{"compound": "Al11Mg18", "space_group": "Cm", "method": "r²SCAN", "bulk modulus [GPa]": 53}